With DFT-r2SCAN, we obtain for Ga4Al2SbAs5 (C2) an avg. distance from Sb to its 6 NNs of 2.885 angstrom and an avg. distance from As to its 6 NNs of 2.755 angstrom.